Computed values

* trigonal AcNpO₆Y (space group P-31c): DFT-r2SCAN average volume per atom 16.6 Å^3/atom
* monoclinic CNb₃Te₃ (space group P2₁/m): DFT-r2SCAN plasma energy 2.47 eV, rms electron group velocity at EF 3.78 ×10⁵ m/s, product of electrical resistivity ρ and carrier mean free path λ 32.1 ×10⁻¹⁶ Ω m², smallest principal plasma frequency 1.68 eV, largest principal plasma frequency 3.26 eV, ρλ product along the best axis 19.6 ×10⁻¹⁶ Ω m²